[hybrid DFT (HSE06)] ScPd2In4 (P4/mmm), In 3d5/2 core level: binding energy below the Fermi energy = 441.26 eV
[hybrid DFT (HSE06)] Ti4CN3 (Pm-3m), N 1s core level: binding energy below the Fermi energy = 396.86 eV
[DFT (r2SCAN)] orthorhombic Mo2C, Mo 3d, reference: molybdenum, in space group 229: binding energy below the Fermi energy = 228.03 eV, core-level shift = 0.13 eV, core-level binding energy shift due to initial-state effects = 0.29 eV, relaxation contribution to the binding energy shift = -0.16 eV
[DFT (r2SCAN)] La3NiGe2 (#62), Ni 2p, reference: NiAl, in space group 221: binding energy below the Fermi energy = 852.34 eV, core-level shift = -0.46 eV, core-level binding energy shift due to initial-state effects = -0.34 eV, relaxation contribution to the binding energy shift = -0.11 eV
[hybrid DFT (HSE06)] Sc6Pd5Al (#65), Al 2p3/2: binding energy below the Fermi energy = 71.99 eV